First-principles data

NaNi2TeO6 [R3, No. 146] by r2SCAN+rVV10 → formation energy from the elements -1.30 eV atom⁻¹
La4Th [R-3m, No. 166] by r2SCAN+rVV10 → formation energy from the elements 0.02 eV atom⁻¹
Co5F14 [C2, No. 5] by DFT (r2SCAN) → formation energy from the elements -2.14 eV atom⁻¹
SnCdSe2 [P4/mmm] by MACE-MPA-0 (machine-learned potential) → formation energy from the elements -0.46 eV atom⁻¹
NaAsCO [R3m, No. 160] by DFT (r2SCAN) → formation energy from the elements -0.47 eV atom⁻¹
Y2InGe2 [P4/mbm, No. 127] by DFT (r2SCAN) → formation energy from the elements -0.81 eV atom⁻¹
CaNiGe [Pnma, No. 62] by DFT (r2SCAN) → formation energy from the elements -0.57 eV atom⁻¹
SrCd2Sb2 [P-3m1] by DFT-PBE → formation energy from the elements -0.52 eV atom⁻¹